{"compound": "CuSbS", "space_group": "No. 31", "method": "r2SCAN, harmonic, at constant volume", "r2SCAN harmonic phonon heat capacity at 298 K [J/(mol K)]": 71.1}
{"compound": "AuSb₃", "space_group": "No. 166", "method": "r2SCAN+rVV10, harmonic, at constant volume", "r2SCAN harmonic phonon heat capacity at 298 K [J/(mol K)]": 98.0}
{"compound": "dihafnium nitride (Hf2N)", "space_group": "No. 136", "method": "r2SCAN, harmonic, at constant volume", "r2SCAN harmonic phonon heat capacity at 298 K [J/(mol K)]": 63.6}
{"compound": "BaBi2O6", "space_group": "P-31m", "method": "r2SCAN, harmonic, at constant volume", "r2SCAN harmonic phonon heat capacity at 298 K [J/(mol K)]": 180.9}